Simulation summary

| compound | space group | functional | share of the lattice thermal conductivity that is tunnelling between modes at 600 K by the Boltzmann equation in r2SCAN+U [%] | mean width of the phonons, as a share of their frequency, at 600 K by the Boltzmann equation in r2SCAN+U [%] |
|---|---|---|---|---|
| lanthanum iron borate | R32, No. 155 | Boltzmann equation in r2SCAN+U | 35.99 | 4.43 |